We ran r2SCANh on trigonal iron thiogallate and found that its r²SCANh bandgap E_g is 1.56 eV and its E_g,dir − E_g (r2SCANh) is 0.00 eV.